{"compound": "ScTi₃Rh₁₂", "space_group": "P4/mmm", "method": "r²SCAN", "Sc 3d PDOS at E_F (states/eV/Sc atom)": 0.62, "Ti 3d PDOS at E_F (states/eV/Ti atom)": 0.92, "Rh 4d PDOS at E_F (states/eV/Rh atom)": 0.74}
{"compound": "V₂Mo₅", "space_group": "C2/m", "method": "r²SCAN", "V 3d PDOS at E_F (states/eV/V atom)": 0.59, "Mo 4d PDOS at E_F (states/eV/Mo atom)": 0.37}